DFT results

Calculations on PtTe2F [C2/m] with r2SCAN+rVV10 yield a mean Bader basin volume V_Bader of Pt of 21.6 Å3, a mean Bader basin volume V_Bader of Te of 27.1 Å3 and a mean Bader basin volume V_Bader of F of 14.5 Å3. With r2SCAN+rVV10, we obtain for C14H30N8O4Pt [P-1] a mean Bader basin volume V_Bader of Pt of 21.1 Å3, a mean Bader basin volume V_Bader of C of 8.0 Å3, a mean Bader basin volume V_Bader of O of 15.5 Å3, a mean Bader basin volume V_Bader of N of 12.8 Å3 and a mean Bader basin volume V_Bader of H of 5.1 Å3. With r2SCAN+rVV10, we obtain for Ca2RhSb2 [C2/m] a mean Bader basin volume V_Bader of Ca of 14.7 Å3, a mean Bader basin volume V_Bader of Rh of 25.6 Å3 and a mean Bader basin volume V_Bader of Sb of 34.3 Å3. Calculations on La2PtCuGe4 [Amm2] with r2SCAN meta-GGA yield a mean Bader basin volume V_Bader of La of 22.3 Å3, a mean Bader basin volume V_Bader of Pt of 23.1 Å3, a mean Bader basin volume V_Bader of Cu of 15.1 Å3 and a mean Bader basin volume V_Bader of Ge of 20.7 Å3. With r2SCAN+rVV10, we obtain for PdTe [R-3m] a mean Bader basin volume V_Bader of Pd of 17.7 Å3 and a mean Bader basin volume V_Bader of Te of 27.6 Å3. Calculations on FeIr [Pm-3m] with r2SCAN meta-GGA yield a mean Bader basin volume V_Bader of Fe of 9.2 Å3 and a mean Bader basin volume V_Bader of Ir of 17.6 Å3. With r2SCAN+rVV10, we obtain for Rb3BP2 [C2/c] a mean Bader basin volume V_Bader of Rb of 29.8 Å3, a mean Bader basin volume V_Bader of B of 18.3 Å3 and a mean Bader basin volume V_Bader of P of 40.5 Å3. With r2SCAN meta-GGA, we obtain for Ta3Mo2Pd [P4/mmm] a mean Bader basin volume V_Bader of Ta of 15.3 Å3, a mean Bader basin volume V_Bader of Mo of 17.5 Å3 and a mean Bader basin volume V_Bader of Pd of 19.2 Å3. With r2SCAN meta-GGA, we obtain for Nb6Ir7Al16 [Fm-3m] a mean Bader basin volume V_Bader of Nb of 16.6 Å3, a mean Bader basin volume V_Bader of Ir of 34.6 Å3 and a mean Bader basin volume V_Bader of Al of 6.2 Å3. Calculations on C12H15Cl2O4P [P21] with r2SCAN+rVV10 yield a mean Bader basin volume V_Bader of C of 9.3 Å3, a mean Bader basin volume V_Bader of H of 6.4 Å3, a mean Bader basin volume V_Bader of P of 3.8 Å3, a mean Bader basin volume V_Bader of O of 16.1 Å3 and a mean Bader basin volume V_Bader of Cl of 29.7 Å3. With r2SCAN+rVV10, we obtain for C12H8MnN8 [P21] a mean Bader basin volume V_Bader of Mn of 10.7 Å3, a mean Bader basin volume V_Bader of C of 10.0 Å3, a mean Bader basin volume V_Bader of N of 14.2 Å3 and a mean Bader basin volume V_Bader of H of 6.5 Å3. Calculations on double perovskite LiSr2ReO6 [Fm-3m] with r2SCAN meta-GGA yield a mean Bader basin volume V_Bader of Li of 2.8 Å3, a mean Bader basin volume V_Bader of Sr of 15.9 Å3, a mean Bader basin volume V_Bader of Re of 8.2 Å3 and a mean Bader basin volume V_Bader of O of 13.0 Å3. Calculations on Mg2Pt2In [P4/mbm] with r2SCAN meta-GGA yield a mean Bader basin volume V_Bader of Mg of 5.4 Å3, a mean Bader basin volume V_Bader of Pt of 28.0 Å3 and a mean Bader basin volume V_Bader of In of 20.8 Å3. Calculations on Ag7Zn2Al3 [P2/m] with r2SCAN meta-GGA yield a mean Bader basin volume V_Bader of Ag of 18.7 Å3, a mean Bader basin volume V_Bader of Zn of 15.0 Å3 and a mean Bader basin volume V_Bader of Al of 12.8 Å3. With r2SCAN meta-GGA, we obtain for Tl8Pb [I4/mmm] a mean Bader basin volume V_Bader of Tl of 30.1 Å3 and a mean Bader basin volume V_Bader of Pb of 31.6 Å3. With r2SCAN meta-GGA, we obtain for YNb2Ga2 [I4/mmm] a mean Bader basin volume V_Bader of Y of 16.1 Å3, a mean Bader basin volume V_Bader of Nb of 19.1 Å3 and a mean Bader basin volume V_Bader of Ga of 21.9 Å3. Calculations on CH7F5N4Zr [Pnma] with r2SCAN+rVV10 yield a mean Bader basin volume V_Bader of Zr of 9.5 Å3, a mean Bader basin volume V_Bader of C of 4.4 Å3, a mean Bader basin volume V_Bader of N of 15.7 Å3, a mean Bader basin volume V_Bader of H of 3.0 Å3 and a mean Bader basin volume V_Bader of F of 15.2 Å3. With r2SCAN meta-GGA, we obtain for MnNiIr2 [P4/mmm] a mean Bader basin volume V_Bader of Mn of 9.1 Å3, a mean Bader basin volume V_Bader of Ni of 10.1 Å3 and a mean Bader basin volume V_Bader of Ir of 16.3 Å3. With r2SCAN+rVV10, we obtain for CsTi5Te8 [C2/m] a mean Bader basin volume V_Bader of Cs of 35.0 Å3, a mean Bader basin volume V_Bader of Ti of 11.6 Å3 and a mean Bader basin volume V_Bader of Te of 36.5 Å3. With r2SCAN meta-GGA, we obtain for Hf3Si [Pm-3m] a mean Bader basin volume V_Bader of Hf of 17.6 Å3 and a mean Bader basin volume V_Bader of Si of 24.1 Å3. Calculations on Ni2InSn2 [Pmmn] with r2SCAN meta-GGA yield a mean Bader basin volume V_Bader of Ni of 14.3 Å3, a mean Bader basin volume V_Bader of In of 18.4 Å3 and a mean Bader basin volume V_Bader of Sn of 21.5 Å3. Calculations on GdOsRhSi2 [I-4m2] with r2SCAN meta-GGA yield a mean Bader basin volume V_Bader of Gd of 16.4 Å3, a mean Bader basin volume V_Bader of Os of 22.2 Å3, a mean Bader basin volume V_Bader of Rh of 18.6 Å3 and a mean Bader basin volume V_Bader of Si of 13.1 Å3. Calculations on Mg8Ir2Ag [C2/m] with r2SCAN meta-GGA yield a mean Bader basin volume V_Bader of Mg of 7.1 Å3, a mean Bader basin volume V_Bader of Ir of 49.4 Å3 and a mean Bader basin volume V_Bader of Ag of 45.2 Å3. With r2SCAN meta-GGA, we obtain for LiCa2SiN3 [P21/c] a mean Bader basin volume V_Bader of Li of 3.3 Å3, a mean Bader basin volume V_Bader of Ca of 12.7 Å3, a mean Bader basin volume V_Bader of Si of 3.6 Å3 and a mean Bader basin volume V_Bader of N of 18.7 Å3. Calculations on La4Ge3S12 [R3c] with r2SCAN meta-GGA yield a mean Bader basin volume V_Bader of La of 21.1 Å3, a mean Bader basin volume V_Bader of Ge of 12.3 Å3 and a mean Bader basin volume V_Bader of S of 27.5 Å3. With r2SCAN+rVV10, we obtain for C12H8CdN8S2 [P-1] a mean Bader basin volume V_Bader of Cd of 15.4 Å3, a mean Bader basin volume V_Bader of C of 9.6 Å3, a mean Bader basin volume V_Bader of N of 14.8 Å3, a mean Bader basin volume V_Bader of H of 5.5 Å3 and a mean Bader basin volume V_Bader of S of 29.8 Å3. Calculations on Ti2TlC [P63/mmc] with r2SCAN meta-GGA yield a mean Bader basin volume V_Bader of Ti of 10.1 Å3, a mean Bader basin volume V_Bader of Tl of 26.7 Å3 and a mean Bader basin volume V_Bader of C of 14.1 Å3. Calculations on LiFe(SeO4)Cl [P21/m] with r2SCAN+U yield a mean Bader basin volume V_Bader of Li of 3.3 Å3, a mean Bader basin volume V_Bader of Fe of 10.1 Å3, a mean Bader basin volume V_Bader of Se of 8.1 Å3, a mean Bader basin volume V_Bader of Cl of 28.8 Å3 and a mean Bader basin volume V_Bader of O of 15.9 Å3. Calculations on YbGa4Ge2 [I4cm] with r2SCAN meta-GGA yield a mean Bader basin volume V_Bader of Yb of 16.9 Å3, a mean Bader basin volume V_Bader of Ga of 19.6 Å3 and a mean Bader basin volume V_Bader of Ge of 21.4 Å3. Calculations on Ta5W4 [I4/mmm] with r2SCAN meta-GGA yield a mean Bader basin volume V_Bader of Ta of 15.8 Å3 and a mean Bader basin volume V_Bader of W of 18.5 Å3. With r2SCAN meta-GGA, we obtain for Y5FeAg2 [Pbam] a mean Bader basin volume V_Bader of Y of 19.6 Å3, a mean Bader basin volume V_Bader of Fe of 35.0 Å3 and a mean Bader basin volume V_Bader of Ag of 35.6 Å3. With r2SCAN+U, we obtain for Magnéli phase W10O29 a mean Bader basin volume V_Bader of W of 8.9 Å3 and a mean Bader basin volume V_Bader of O of 14.8 Å3.